When orthorhombic Cu5 La2 Pt1 (Cmcm, #63) is calculated with DFT (r2SCAN), the cell volume is 588.2 Å³ and the number of formula units Z is 4.

We ran DFT (LDA) on rhombohedral As1 Hg2 I1 (R3m, #160) and found that its unit cell volume (hexagonal axes, Z = 3) is 378.3 Å³.